Calculated properties

ZnHgGeS4 in I-4 / DFT-r2SCAN / electron effective mass 0.25 m₀
ZnRbI3 in Cmc21 / mTASK / electron effective mass 0.73 m₀
SrThRbCsS4 in P2/m / DFT-r2SCAN / electron effective mass 0.69 m₀
C14H16B2F4N4 in P21/c / r2SCAN+rVV10 / electron effective mass 2.60 m₀